{"formula": "Y2ScAgN", "sg": "P4/mmm", "xc": "r2SCAN meta-GGA", "conventional cell volume (5 atoms) [Å³]": 102.0}
{"formula": "MnNa₂SnTe₄", "sg": "P4̄", "xc": "r2SCAN meta-GGA", "remark": "doubtful: it relaxed to a cell whose proportions differ from the given one's by over 8%", "conventional cell volume (Z = 1) [Å³]": 295.0, "volume per atom [Å³]": 36.87}
{"formula": "Ni₅Y", "sg": "P6/mmm", "xc": "r2SCAN meta-GGA", "conventional cell volume (Z = 1) [Å³]": 79.44, "volume per atom [Å³]": 13.24}
{"formula": "SrTiO3", "sg": "Amm2", "xc": "MS1", "remark": "doubtful", "conventional cell volume (Z = 2) [Å³]": 121.5}
{"formula": "Ge₂S₅Sc₂", "sg": "P3̄m1", "xc": "DFT-LDA", "conventional cell volume [Å³]": 174.3, "number of formula units Z": 1}
{"formula": "RhCu5", "sg": "P4/mmm", "xc": "r2SCAN meta-GGA", "conventional cell volume [Å³]": 71.75, "number of atoms in the cell": 6}
{"formula": "LiNd4AlO8", "sg": "Cmmm", "xc": "r2SCAN meta-GGA", "conventional cell volume (28 atoms) [Å³]": 343.0}
{"formula": "BiPbTe₃", "sg": "P2₁/m", "xc": "rev-vdW-DF2", "conventional cell volume (Z = 2) [Å³]": 345.0, "volume per atom [Å³]": 34.50}
{"formula": "Na2InGaSe4", "sg": "I-4", "xc": "PET-OMat-S (machine-learned potential)", "conventional cell volume [Å³]": 475.4, "number of atoms in the cell": 16}
{"formula": "Ni₂PdPtSi₄Zr₄", "sg": "Pm", "xc": "MACE-MPA-0 (machine-learned potential)", "conventional cell volume (12 atoms) [Å³]": 212.4}
{"formula": "Au₉Fe₇", "sg": "I4/mmm", "xc": "EAM (force field)", "remark": "not the ground state; doubtful: it relaxed to a cell whose proportions differ from the given one's by over 8%", "conventional cell volume [Å³]": 450.7, "number of atoms in the cell": 32}
{"formula": "MoSSe", "sg": "P-6m2", "xc": "GFN1-xTB (tight binding)", "remark": "doubtful: it relaxed to a cell whose proportions differ from the given one's by over 8%", "conventional cell volume (Z = 4) [Å³]": 227.8}